Crystal, Symmetry, Method, Remark, Result
CuTlTe2, I-42d, PET-MAD-S 1.6 (machine-learned potential), -, unit-cell volume (Z = 4) 501.8 Å³
Pb2STe, "R-3m, No. 166", SevenNet-l3i5 (machine-learned potential), -, unit cell volume (hexagonal axes) 372.3 Å³; number of formula units Z 3
silicon carbide, "P6_3/mmc, No. 194", PBE, -, unit cell volume (Z = 2) 34.12 Å³
rock-salt CrN, Fm-3m, MACE-MPA-0 (machine-learned potential), not the ground state, cell volume V (8 atoms) 69.21 Å³
monoclinic indium germanate, -, r2SCAN, -, unit cell volume 286.7 Å³; number of formula units Z 2; volume per atom 13.03 Å³
C4H9PO4Se, "Pc, No. 7", rVV10, -, unit cell volume 425.7 Å³; number of atoms in the cell 38
BaIn2N2Sr, "Imma, No. 74", PET-OMAD-S (machine-learned potential), -, cell volume 525.1 Å³; number of formula units Z 4
CMo2Si2Sr, "P4/mmm, No. 123", LAK, -, volume of the conventional unit cell 101.4 Å³; number of formula units Z 1